Computed values

Calculations on GaSSbSe2 in R3m with r2SCAN yield a computed band gap of 0.84 eV.
With WC, we obtain for Br4I2K2Ti in C2/m (under 3 GPa pressure) a computed band gap of 1.11 eV.
With r2SCAN, we obtain for Nb5Se4 in I4/m a density of 7.60 g/cm³, an energy above competing phases of 12 meV/atom, a cohesive energy of 5.50 eV/atom and a states at Fermi level of 0.53 per eV per atom.
With r2SCAN+U, we obtain for F6FrU in R-3 a site moments (U) of 0.88 μB.